DFT results

r²SCAN run on Ti3PdZn2 in Pmmm finished: mean-field critical temperature = 335 K, Weiss constant θ = 271 K, magnon bandwidth = 456 meV
r²SCAN run on Mo1 O4 V1 Zn1 in C2/c finished: mean-field critical temperature = 894 K, Weiss constant θ = -769 K, magnon bandwidth = 252 meV, maximum spin-wave velocity = 62 km/s
r²SCAN run on Cr1 Ta1 Zr1 in Imma finished: mean-field critical temperature = 1180 K, Weiss constant θ = -754 K
r²SCAN run on Fe1 O3 Ra1 in R3m finished: mean-field critical temperature = 855 K, Weiss constant θ = -666 K
r²SCAN run on Ag1 Mn1 O8 Se2 in C2/m finished: mean-field critical temperature = 39 K, Weiss constant θ = -40 K, magnon bandwidth = 5.2 meV, maximum spin-wave velocity = 4.3 km/s
r²SCAN run on V5Si3 in P63/mcm finished: mean-field critical temperature = 163 K, magnon bandwidth = 285 meV
r²SCAN run on Co1 Cs2 Mn1 S4 in Fddd finished: mean-field critical temperature = 2320 K, Weiss constant θ = -2850 K, magnon bandwidth = 331 meV
r²SCAN run on Ga2 Sc5 Si1 in I4/mcm finished: mean-field critical temperature = 37 K, Weiss constant θ = 37 K, magnon bandwidth = 168 meV